Simulation summary

r2SCAN run on scandium dodecaboride in Fm-3m finished: magnetic moment = 0.00 μB/formula unit
HSE06 run on MgPuO2(OH)4·2H2O in I4 finished: magnetic moment = 2.00 μB/formula unit
HSE06 run on Bi2Ca4O9 in P-3c1 finished: magnetic moment = 0.00 μB per formula unit
PBEsol+SOC run on La2MnSn in R3m (remark: not the ground state) finished: net moment = 2.79 μB/formula unit
r2SCAN run on Ba2O6ScTe in Fm-3m (remark: the magnetic order is undecided) finished: net magnetic moment = 0.00 μB per formula unit
r2SCAN+rVV10 run on Mg4CdTe5 in I-4 finished: net magnetic moment = 0.00 μB/formula unit
HSE06 run on Ca5O8Pb2 in Immm finished: magnetic moment = 0.00 μB/formula unit
vdW-DF-cx run on KTl3F4 in P4mm finished: total magnetic moment per formula unit = 0.00 μB
HLE17 run on As2CdCoMgO8 in P1 (remark: another spin order may be lower) finished: net magnetic moment = 3.00 μB per formula unit
HSE06 run on Al2CTe in I-42d finished: total magnetization = 0.00 μB per formula unit
PBE run on C8Cr3MnV2 in Pmm2 finished: magnetic moment = 0.00 μB per formula unit
r2SCAN+rVV10 run on Ni2S5Y2 in Cmcm finished: net magnetic moment = 0.00 μB per formula unit
r2SCAN run on CuMo6N2Zn3 in R32 finished: magnetic moment = 0.00 μB/formula unit
r2SCAN run on Ti2CuBe2 in P4/mbm finished: total spin moment per formula unit = 0.00 μB
r2SCAN run on cesium orthotitanate in P-1 finished: magnetic moment = 0.00 μB/formula unit
LDA run on Re2SSe2Te in P3m1 finished: total magnetic moment = 0.00 μB/formula unit
r2SCAN run on Li4MnNb2WO12 in P1 finished: magnetic moment per formula unit = 0.00 μB
BLYP run on EuIr2Si2 in I4/mmm (remark: in its own antiferromagnetic order) finished: magnetic moment per formula unit = 0.00 μB
r2SCAN+rVV10 run on CsNpRuS3 in P2_1/m finished: total magnetic moment = 0.00 μB per formula unit
r2SCAN run on SrLa in P4/nmm finished: magnetic moment = 0.00 μB per formula unit
r2SCAN run on HfMn3Rh4 in Im-3m finished: total magnetization = 13.61 μB per formula unit
r2SCAN run on NaTaO2 in P63/mmc finished: total spin moment = 0.00 μB per formula unit
r2SCAN run on CoFe4V in P4/mmm finished: total magnetization per formula unit = 10.45 μB
r2SCAN run on LaSb4Sc2Th in R-3m finished: total magnetization per formula unit = 0.00 μB